Calculated properties

Crystal; Space group; Case; Theory; Computed widest band gap in the vicinity of the Fermi level [eV]; Computed energy gap between occupied and unoccupied states [eV]
AlFe4VSi2; R-3m, rhombohedral; Ta_{V} center, site fraction 1/4; r2SCAN; 0.613; 0.613
AgNa4I5; R-3m, rhombohedral; -; HSE06; 3.711; 3.711